Task: estimate the HSE06 + SOC result for holes in ZnIn2GeN4 in I-42m, no. 121.
Answer: highest power factor normalised by the relaxation time at 300 K 23 ×10¹⁰ W/(m K² s), highest power factor normalised by the relaxation time at 600 K 62 ×10¹⁰ W/(m K² s) and highest power factor normalised by the relaxation time at 900 K 91 ×10¹⁰ W/(m K² s)

Q: What does r²SCAN + SOC give for holes in Zn4SeS3 in R3m, no. 160?
A: The maximum PF/τ at 300 K with a Seebeck coefficient of at least 100 μV/K in magnitude is 3.4 ×10¹⁰ W/(m K² s) and the maximum PF/τ at 600 K with a Seebeck coefficient of at least 100 μV/K in magnitude is 9.9 ×10¹⁰ W/(m K² s).